Computed values

compound, space group, system, method, remark, result
Ba₃Ru₂O₇, "I4/mmm, #139", -, "r2SCAN, harmonic, at constant volume", -, harmonic heat capacity at 298 K by r2SCAN 254 J/(mol K)
MgAl₂Se₄, "I-42m, #121", -, r2SCAN+rVV10, -, isochoric heat capacity (50 K) 47.6 J/(mol K); isochoric heat capacity (100 K) 93.8 J/(mol K); isochoric heat capacity (200 K) 140.7 J/(mol K); isochoric heat capacity (298 K) 157.5 J/(mol K); isochoric heat capacity (600 K) 170.1 J/(mol K); isochoric heat capacity (1000 K) 172.9 J/(mol K)
VMo2N3, R32, -, r²SCAN, -, mean linear thermal expansion coefficient at 300 K 5.642 10⁻⁶/K; mean Grüneisen parameter at 300 K 1.877; heat capacity at constant pressure at 300 K 114.96 J/(mol K); entropy at 298.15 K 92.76 J/(mol K)
Ti₃Cr₂Mn₃C₃, "P4/mmm, #123", "double counting: fixed, bands: r2scan, kelvin: 600", r2SCAN+DMFT at 600 K with a fixed double counting, -, "magnetic ions' share of the states at the poorer edge of the gap by DMFT, taken as 0 if there is no gap or a wide band sets it 0.00 %; electronic heat capacity coefficient by DMFT 23 mJ/(mol K²)"
YRh₃Ge₂, "P6₃/mmc, #194", -, r²SCAN, -, energy above hull 37 meV/atom; cohesive energy 5.55 eV/atom; states at Fermi level 0.36 per eV per atom; unenhanced Sommerfeld coefficient 5.10 mJ/(mol K²); density 9.23 g/cm³
ScTiP₂, "R-3m, #166", -, PBEsol+DMFT, -, electronic heat capacity coefficient γ 5.848 mJ/(mol K²)
BeCd₂S₂Se, "Imm2, #44", -, PET-OMAD-S (machine-learned potential), -, lowest optical phonon at the zone centre (negative if imaginary) 47.47 cm⁻¹; mean linear thermal expansion coefficient at 300 K 5.652 10⁻⁶/K; mean Grüneisen parameter at 300 K 0.644; heat capacity at constant pressure at 300 K 134.46 J/(mol K); entropy at 298.15 K 192.36 J/(mol K)
TiTa₂W₅, "Pm, #6", -, PBEsol+DMFT, -, electronic heat capacity coefficient γ 17.912 mJ/(mol K²)
RuOsPO₅, "C2/c, #15", -, PBEsol+DMFT, "doubtful: the k-mesh, or the interpolation on it, may be too coarse", electronic heat capacity coefficient γ 2.152 mJ/(mol K²)
Ta₃TiMn₈Al₄, "Pm-3m, #221", -, PBEsol+DMFT, -, electronic heat capacity coefficient γ 144.10 mJ/(mol K²)
Cr₃GaN, "P2₁/m, #11", -, r²SCAN, -, energy above hull 62 meV/atom; cohesive energy 3.95 eV/atom; states at Fermi level 0.21 per eV per atom; unenhanced Sommerfeld coefficient 2.55 mJ/(mol K²); density 6.50 g/cm³
DyNiSb₂(100) surface, "P4/nmm, #129", 4.3 Å thin film, PBEsol+DMFT, -, electronic heat capacity coefficient γ 6.528 mJ/(mol K²)